Simulation summary

compound & symmetry & method & unit cell volume (Z = 4) [Å³] \\
\hline
KNi6O12 & I4/m & r2SCAN meta-GGA & 762.3 \\